Simulation summary

| Compound | Space group | System | Method | Remark | Result |
|---|---|---|---|---|---|
| Bi$_3$NF$_6$ | #57 | - | r2SCAN | - | electrons per atom (filled shells, F 2p) 5.6; band centre from the valence band top (filled shells, F 2p) -3.53 eV |
| TlAg6Cu6Al11S24 | P1 | - | r2SCANh | - | energy of formation -0.87 eV per atom |
| orthorhombic Pd2SiTb | No. 62 | - | r2SCAN | - | elastic constant (C44) 43.3 GPa; elastic constant (C55) 64.2 GPa; elastic constant (C66) 50.3 GPa |
| ScB$_2$ (10-11) (P6/mmm)/Zr$_2$N$_2$S (0001) (P6$_3$/mmc) | - | - | r2SCAN+rVV10 with HSE06 band edges | this method failed a lab check: a barrier's change between two metals on one substrate | electron barrier -0.07 eV; hole barrier 1.50 eV |
| Sc$_6$AlSn$_2$ | #189 | - | r2SCAN | - | nearest neighbours (Sc–Al) 2.80 Å; nearest neighbours (Sc–Sn) 2.95 Å |
| CoNi$_2$InSb | #187 | - | GAM | doubtful: it includes the strain energy of another functional's geometry | energy of formation 0.01 eV per atom |
| Pd2Cu5Au | I4/mmm | - | r2SCAN | - | elastic constant (C11) 252 GPa; elastic constant (C12) 105 GPa; elastic constant (C13) 152 GPa; elastic constant (C33) 187 GPa; elastic constant (C44) 83.3 GPa; elastic constant (C66) 45.3 GPa |
| Tl3La2PuS6 | C2/m | - | r2SCAN+rVV10 | - | nearest neighbours (Pu–S) 2.81 Å; nearest neighbours (La–S) 2.89 Å; nearest neighbours (Tl–S) 3.23 Å |
| Al0.75Ga0.25Sb/MgSe0.5Te0.5 on Al0.1875Ga0.8125Sb(110) | - | - | HSE06 + SOC | - | hole barrier from the first layer into the second 1.658 eV; computed first layer's gap 1.363 eV; computed second layer's gap 2.925 eV |
| Mg3Pt12Ge | P4/mmm | - | r2SCAN | - | unscreened plasma energy of free electrons 4.55 eV; least unscreened plasma energy over polarisations 3.81 eV; lowest plasmon 20.23 eV; plasmonic quality −ε1/ε2 at 633 nm 0.06; sunlight absorbed by an opaque piece 36 %; daylight through a 10 nm film 14 % |
| ordered Pd$_4$Ga$_3$Sn$_{0.5}$Ge$_{0.5}$ | #146 | - | PBEsol | - | density of states within about 0.4 eV of the Fermi level 0.215 states/eV per atom |
| Ba$_6$SbSe$_2$I$_3$ | #12 | - | r2SCAN+rVV10 | - | electrons per atom (filled shells, Se 4p) 5.4; band centre from the Fermi level (filled shells, Se 4p) -3.85 eV; electrons per atom (filled shells, I 5p) 5.7; band centre from the Fermi level (filled shells, I 5p) -5.53 eV |
| Ag2V3PoS6 | P-62m | - | r2SCAN | - | energy above hull 0.0 meV/atom; cohesive energy 4.14 eV/atom; density 5.78 g/cm³; formation energy with spin-orbit coupling -0.824 eV/atom |
| Ce$_2$Co$_{15}$Al$_2$ | #166 | - | r2SCAN + SOC | - | spin magnetisation 1.02 T |
| Sr$_3$Co(CN)$_3$ | #176 | - | r2SCAN | - | energy above hull 0.0 meV/atom; cohesive energy 5.47 eV/atom; density 3.78 g/cm³ |
| SrZn$_2$As$_2$ (10-11) (P-3m1) deposited on CsPbBr$_3$ (010) (Pnma) | - | - | r2SCAN+rVV10 with HSE06 band edges | - | valence offset (film less substrate) 1.15 eV; conduction offset (film less substrate) 0.575 eV |
| La$_2$CuZn$_3$ | #25 | - | r2SCAN | - | states at the Fermi level per eV per atom of its element (La 5d) 1.22; states at the Fermi level per eV per atom of its element (La 4f) 0.14; states at the Fermi level per eV per atom of its element (Cu 3d) 0.069; states at the Fermi level per eV per atom of its element (Zn 3d) 0.010 |
| ordered TiW$_{0.5}$Mo$_{0.5}$Co$_4$ | #156 | [0001], [1-100] shear strain component = +3.6% | PBEsol | - | net moment 0.39 μB per atom |
| Nb$_{11}$Tc$_6$H | #119 | - | r2SCAN | - | volume 15.9 Å³ per atom |
| SrZnAs$_2$O$_7$ | #14 | - | r2SCAN | - | rms displacement at 298 K (Sr, a) 0.083 Å; rms displacement at 298 K (Sr, b) 0.095 Å; rms displacement at 298 K (Sr, c) 0.098 Å; rms displacement at 298 K (Zn, a) 0.086 Å; rms displacement at 298 K (Zn, b) 0.086 Å; rms displacement at 298 K (Zn, c) 0.093 Å |
| Sc$_3$ZnO | #221 | - | PBEsol | - | energy of formation -1.48 eV per atom |
| TiIrNiZn | #119 | - | PBEsol | - | resistivity times mean free path, ρλ (in the basal plane) 45.05 10⁻¹⁶ Ω m²; Poisson's ratio (Hill average) 0.336; longitudinal speed of sound in a polycrystal 5.251 km/s; transverse speed of sound in a polycrystal 2.611 km/s; elastic Debye temperature 370.0 K |
| Mg$_2$B$_{24}$C(110) slab | #118 | terminated by half a layer of B over Mg | r2SCAN | - | work function 3.73 eV |
| CrPaSe$_4$ | #15 | - | r2SCAN | - | computed least direct gap 0.49 eV; computed band gap with spin-orbit coupling 0.43 eV |
| uranium(IV) phosphite | #164 | - | r2SCAN+rVV10 | - | nearest neighbours (H–P) 1.40 Å; nearest neighbours (P–O) 1.53 Å; nearest neighbours (U–O) 2.24 Å |
| GaHfF$_5$ | #15 | - | r2SCAN + SOC | - | valence spin splitting 0.00 meV; valence spin splitting coefficient α 0.00 eV Å; conduction split off energy 0.22 eV; conduction spin splitting 0.00 meV; conduction spin splitting coefficient α 0.00 eV Å |
| CaF$_2$ (111) (Fm-3m)/CoSi$_2$ (111) (Fm-3m) | - | - | r2SCAN+rVV10 | this method missed its lab check | electronic permittivity of the film along the normal 2.21 |
| Rb2SrU2O7 | I4/mmm | - | r2SCAN+U shifted to the HSE06 gap | - | onset of direct absorption at 1 per μm 5.17 eV; computed onset above band gap 1.40 eV; onset of direct absorption at 10 per μm 5.51 eV; direct absorption at 589 nm 0.00 per μm; efficiency of an ideal solar cell 0.5 μm thick by direct absorption 0.1 % |
| cobalt(III) fluoride | #12 | - | HSE06 | - | computed band gap 4.20 eV |
| Y$_3$Ga$_3$Ge | #44 | - | r2SCAN | - | elastic constant (C11) 169 GPa; elastic constant (C12) 44.3 GPa; elastic constant (C13) 35.6 GPa; elastic constant (C22) 118 GPa; elastic constant (C23) 41.4 GPa; elastic constant (C33) 179 GPa |
| AgZn$_2$AlSe$_4$ | #121 | In substitutional on Zn (In$_{\mathrm{Zn}}$), under the most favorable growth conditions for the defect | r2SCAN with HSE06 band edges | further charges may be stable | formation energy with Fermi level in mid gap 0.17 eV |
| NaAgSnTe$_2$(111) slab | #129 | - | r2SCAN+rVV10 | - | surface energy 0.43 J/m² |